First-principles data

When tetragonal Al<sub>6</sub>Y (P4/nbm) is calculated with r2SCAN meta-GGA, the number of interstitial electrons per formula unit is 0.60.

When CaMg6Ga6 (Immm) is calculated with r2SCAN meta-GGA, the number of interstitial electrons per formula unit is 0.59.